Crystal & Space group & Case & Method & Remark & Result \\
\hline
TiSnO$_4$ & Cmmm & free carriers (electrons) & HSE06 + SOC & - & S (900 K, doping 1e+18 cm⁻³) -595 μV/K; S (900 K, doping 1e+19 cm⁻³) -398 μV/K; S (900 K, doping 1e+20 cm⁻³) -211 μV/K; S (900 K, doping 1e+21 cm⁻³) -82 μV/K \\
(110)-oriented Sr$_4$SnAs$_4$ surface & P$\bar{4}$3n & - & r²SCAN+rVV10 & - & surface energy σ 0.99 J/m² \\
BaMnUO$_6$ & P312 & - & r²SCAN+U & - & U 5f PDOS per atom integrated over occupied states 2.4; occupied U 5f band centre relative to the VBM -1.79 eV; O 2p PDOS per atom integrated over occupied states 4.8; occupied O 2p band centre relative to the VBM -2.26 eV \\
CuFeF6 & R-3 & at 300 K & r²SCAN+U & - & cubic-to-harmonic force ratio in percent at classical thermal displacements 19; four-phonon share of heat-carrying phonon scattering in per cent 8; percentage of lattice thermal conductivity from wave-like tunnelling 4 \\
TiCoC$_2$ & P4/nmm & - & DFT (r2SCAN) & - & D$_{calc}$ 5.889 g/cm3; average nearest-neighbour interatomic distance 1.702 Å; a-axis lattice constant 3.246 Å; c-axis lattice parameter 7.001 Å; avg. NN distance at the Ti site (5 neighbors) 2.239 Å \\
KPuO$_3$Cl & Cmcm & - & r²SCAN+U & - & μ_Pu 1.69 Bohr magnetons \\
CaPt$_2$Al & P6$_3$/mmc & - & DFT (r2SCAN) & - & resistivity–mean free path product along the worst axis 17.2 ×10⁻¹⁶ Ω m² \\
NiRu$_3$Al$_4$ & Pmmm & - & r²SCAN, harmonic & - & highest phonon frequency calculated with r2SCAN 415 cm⁻¹; r2SCAN frequency of the softest cell-doubling mode (imaginary shown as negative) 70 cm⁻¹; upper-to-lower edge frequency ratio of the lowest phonon band gap (r2SCAN, 1 if no gap) 1.05; harmonic ρc_v(298 K) from r2SCAN 2.821 MJ/(m³·K) \\
Na$_2$MnCl$_6$ & R$\bar{3}$ & - & r²SCAN+U+rVV10 & - & C$_{11}$ 40.9 GPa; C$_{12}$ 15.2 GPa; C$_{13}$ 9.4 GPa; C$_{33}$ 23.1 GPa; C$_{44}$ 9.2 GPa; C$_{14}$ 1.1 GPa \\
Cd$_{0.938}$Fe$_{0.062}$Se & P6$_3$mc & substitutionally disordered alloy & hybrid DFT (HSE06) & - & theoretical band gap 1.70 eV \\
C$_4$H$_{14}$F$_6$N$_2$O$_6$P$_2$U$_2$ & P2$_1$/c & - & r²SCAN+rVV10 & - & U 5f PDOS per atom integrated over occupied states 2.6; occupied U 5f band centre relative to the VBM -1.15 eV; C 2p PDOS per atom integrated over occupied states 2.7; occupied C 2p band centre relative to the VBM -6.68 eV; P 3p PDOS per atom integrated over occupied states 1.4; occupied P 3p band centre relative to the VBM -7.46 eV \\
Nb$_2$BN & Cmcm & - & DFT (r2SCAN) & - & enthalpy of formation -1.06 eV per atom \\
Y$_2$RuIr$_3$P$_4$ & P$\bar{4}$m2 & - & DFT (r2SCAN) & - & Y 4d partial density of states at the Fermi level per eV per Y atom 0.52; Ru 4d partial density of states at the Fermi level per eV per Ru atom 0.48; Ir 5d partial density of states at the Fermi level per eV per Ir atom 0.25; P 3p partial density of states at the Fermi level per eV per P atom 0.19 \\
(11$\bar{2}$0)-oriented Mg$_2$Cd$_3$S$_3$Se$_2$ surface & R3m & 8.3 Å film & PBEsol+D3 & - & surface electron affinity χ 3.78 eV \\
In3Se2S2 & C2/m & - & r²SCAN+rVV10 & metallic, and in good metals electrons carry most of the heat & bulk-to-shear modulus ratio 2.70; longitudinal sound velocity 3.55 km s⁻¹; shear sound velocity 1.77 km s⁻¹; average elastic wave velocity v$_m$ 1.98 km s⁻¹; θ$_D$ 195 K; κ$_{min}$ 0.43 W/(m·K) \\
SrMgAl$_3$ & I$\bar{4}$m2 & - & SevenNet-0 (machine-learned potential) & without LO-TO splitting & highest optical phonon frequency at Γ 302 cm⁻¹ \\